DFT results

formula & symmetry & functional & result \\
\hline
CdY2Ag & Fm-3m & PET-OMAD-S (machine-learned potential) & volume of the unit cell 384.2 Å³; number of formula units Z 4 \\
monoclinic GeTe₂O₈ & Cc & r2SCAN+rVV10 & volume of the unit cell (44 atoms) 564.1 Å³ \\
In2GaAlP4 & R3m & r²SCAN & cell volume V (hexagonal axes) 552.1 Å³; number of formula units Z 3; volume per atom 23.00 Å³ \\
orthorhombic MnAg₅ & Cmmm & HSE06 & unit cell volume 211.8 Å³; number of formula units Z 2; volume per atom 17.65 Å³ \\
In4B2As5Sb & P3m1 & r²SCAN & unit cell volume (12 atoms) 294.4 Å³ \\
K2SnAs2S6 & P-3 & r2SCAN+rVV10 & unit cell volume 277.4 Å³; number of atoms in the cell 11 \\
tetragonal SrMoPO₂ & P4/mmm & r²SCAN & cell volume (Z = 1) 78.33 Å³; volume per atom 15.67 Å³ \\
orthorhombic Ru₃AlSb₄ & Pmn2₁ & r2SCAN+rVV10 & unit cell volume (32 atoms) 617.9 Å³ \\